Within MACE-MPA-0 (machine-learned potential), TiMnIrZn (F-43m, No. 216) is found to have a unit-cell volume (Z = 4) of 227.6 Å³.
In₃TiCl₆ (P2₁/c, No. 14) was studied in r2SCAN+U+rVV10, where its unit cell volume equals 544.2 Å³ and its number of formula units Z equals 2.
Within HSE06, Ca₂PtInN (P4/mmm, No. 123) is found to have a unit-cell volume (Z = 1) of 98.72 Å³.
hexagonal-diamond Ge was studied in GFN1-xTB (tight binding), where its unit cell volume equals 97.36 Å³ and its number of atoms in the cell equals 4.
ScAl6BAs8 (P3m1) was studied in r2SCAN, where its unit-cell volume (16 atoms) equals 358.9 Å³.
Within r2SCAN, TiTa2Ge2 (P4/mbm) is found to have a cell volume V of 162.2 Å³, a number of formula units Z of 2 and a volume per atom of 16.22 Å³.
Within PET-MAD-S 1.6+D3(BJ) (machine-learned potential), CdCl₂ (R-3m, No. 166) is found to have a conventional cell volume (hexagonal axes) of 222.1 Å³, a number of formula units Z of 3 and a volume per atom of 24.68 Å³.
YAg3P (P4mm) was studied in mBEEF, where its volume of the unit cell (Z = 1) equals 98.73 Å³.